Computed values

We ran r²SCAN on the Er2Sc3S6 (131) surface (C2/m, no. 12) and found that its work function Φ is 2.9 eV.

When C on N's site in ZnGaON (Pca21) (in equilibrium with the phases into which the crystal would decompose) is calculated with r²SCAN with HSE06 band edges, the energy of defect formation with the Fermi level at the gap centre is 3.01 eV.

We ran r²SCAN+rVV10 on Cd2SeS (I-42d) (at 300 K) and found that its κ_ph is 6.1 W/(m K), its isotope-pure lattice thermal conductivity (LTC) is 6.2 W/(m K), its κ_ph with boundary scattering for 100 nm grains is 2.7 W/(m K), its lattice thermal diffusivity α_L is 4.2 mm²/s, its heat capacity at constant volume (C_v) is 1.47 MJ/(m³ K) and its mode-heat-capacity-weighted average anharmonic linewidth as a percentage of frequency is 2.0.

We ran r²SCAN+SOC on neutral V_N (next to 2 Hf, 2 Ti and 2 Zr) in ordered Hf0.375Zr0.375Ti0.25N (Cm, no. 8) (48-atom cell) and found that its N(E) within ~0.4 eV of E_F is 0.365 states/eV per atom.